DFT results

A random mixed crystal of CdGexSi1−xP2 (x = 0.75) (space group I-42d) was studied in DFT-HSE06, where its computed energy gap including spin-orbit interaction equals 1.91 eV.

the Na(110)/SrCaSi(100) interface was studied in r²SCAN+rVV10 (remark: this method failed a lab check: work of separation), where its ideal work of separation equals 0.612 J m-2.

Within DFT-r2SCAN, Cu6GaO8Br (space group Fm-3m) is found to have an absolute value of the nuclear quadrupole coupling constant of gallium of 14.4 MHz, a highest NQR transition frequency for Ga of 7.92 MHz, a zz component of the Br electric-field-gradient tensor in its principal axis system of 1.19 ×10²¹ V/m², an asymmetry parameter η of the Br EFG tensor of 0.53, an absolute value of the nuclear quadrupole coupling constant of bromine of 8.87 MHz and a highest NQR transition frequency for Br of 4.64 MHz.

Sr6PtAu5 (space group Cmmm) was studied in DFT-r2SCAN, where its average Bader charge of Sr equals 1.36 e, its average Bader charge of Pt equals -1.65 e and its average Bader charge of Au equals -1.30 e.

non-crystalline hafnium aluminum silicon oxynitride (Hf0.54Al0.23Si0.23O0.754N0.754) was studied in r²SCAN+rVV10 (remark: a learned potential made the glass; this method failed its lab check; its conductivities tend to be low), where its thermal conductivity (Allen-Feldman, 100 K) equals 0.331 W/m-K, its thermal conductivity (Allen-Feldman, 150 K) equals 0.472 W/m-K, its thermal conductivity (Allen-Feldman, 200 K) equals 0.585 W/m-K, its thermal conductivity (Allen-Feldman, 250 K) equals 0.673 W/m-K, its thermal conductivity (Allen-Feldman, 400 K) equals 0.827 W/m-K and its thermal conductivity (Allen-Feldman, 500 K) equals 0.879 W/m-K.

LaRhSi2 (space group Cmcm) (uniaxial strain ∥ [010]: +2%) was studied in DFT-PBEsol, where its volume per atom equals 19 Å3/atom.

Within r²SCAN+rVV10, the (110) surface of CaAs2 (space group P21/m) (remark: perhaps lowered by a distortion) is found to have a γ_surf of 0.7 J m-2.

Holes in BaSr2AsN (space group P4/mmm) was studied in r²SCAN+SOC (remark: The undoped crystal's own electrons and holes change the coefficient by 10 μV/K or more up to 10¹⁹ per cm³ at 300 K, up to 10²⁰ at 600 K and up to 10²⁰ at 900 K, and the second set's often at heavier doping and lower temperature too. Those values, of which some even have their sign reversed, hang on the gap, and on giving electrons and holes the same relaxation time. r2SCAN usually makes a gap too narrow. HSE06 gives these bands a gap of 0.50 eV), where its Seebeck coefficient S at T = 900 K and doping concentration 1e+18 cm⁻³ equals -36 μV/K, its Seebeck coefficient S at T = 900 K and doping concentration 1e+19 cm⁻³ equals -8 μV/K, its Seebeck coefficient S at T = 900 K and doping concentration 1e+20 cm⁻³ equals 168 μV/K and its Seebeck coefficient S at T = 900 K and doping concentration 1e+21 cm⁻³ equals 116 μV/K.

Within DFT-r2SCAN, Sc3Ru2Pd (space group P4/mmm) is found to have a N(EF) of 0.41 per eV per atom.

silicon sesquitelluride (Si2Te3) (space group P-31m) (600 K) was studied in r²SCAN+rVV10, where its median heat-carrier speed in the least thermally conductive direction equals 1.1 km/s and its median lifetime of heat-carrying phonons along the direction of lowest thermal conductivity equals 17 ps.

The Cr_Si defect in 4H-carborundum (space group P63mc) (Wyckoff position 2b at (1/3, 2/3, 0.25)) was studied in DFT-HSE06, where its E(+/0) - E_VBM equals 0.08 eV, its E_CBM - E(+/0) equals 3.06 eV, its E(0/-) - E_VBM equals 2.38 eV, its E_CBM - E(0/-) equals 0.76 eV, its E(-/2-) - E_VBM equals 3.07 eV and its E_CBM - E(-/2-) equals 0.08 eV. Experiment gives SiC (4H, P63mc) a defect level below the conduction band of 0.15 eV (for Cr, donor), a defect level below the conduction band of 0.18 eV (for Cr, donor), a defect level below the conduction band of 0.15 eV (for Cr, acceptor), a defect level below the conduction band of 0.18 eV (for Cr, acceptor), a defect level below the conduction band of 0.18 eV (for Cr, double acceptor, (-/2-) charge transition, quasicubic site, 51Cr implanted, DLTS) and a defect level below the conduction band of 0.15 eV (for Cr, double acceptor, (-/2-) charge transition, hexagonal site, 51Cr implanted, DLTS).

Within HSE06+SOC, mercury(II) telluride (HgTe) (space group P3221) is found to have a thermoelectric power of the undoped crystal at 600 K of -498 μV/K and a thermoelectric power of the undoped crystal at 900 K of -354 μV/K.